{"formula": "Sr3PbS", "sg": "Pm-3m", "xc": "rSCAN", "volume of the conventional unit cell (Z = 1) [Å³]": 183.6}
{"formula": "BaSr2ZrSn2O9", "sg": "P3m1", "xc": "DFT-r2SCAN", "cell volume [Å³]": 208.4, "number of atoms in the cell": 15}
{"formula": "MnTi2O6", "sg": "P4_2/mnm", "xc": "r²SCAN+U", "unit cell volume [Å³]": 181.1, "number of atoms in the cell": 18, "volume per atom [Å³]": 10.06}
{"formula": "Ba3La2As4", "sg": "P6_3/mcm", "xc": "DFT-r2SCAN", "unit-cell volume (Z = 2) [Å³]": 609.3}